First-principles data

| crystal | space group | functional | directional harmonic mean hole mass ⟨1/m_h*⟩⁻¹ [m0] |
|---|---|---|---|
| HfOS2Zn | Cc | PBEsol+U | 0.553 |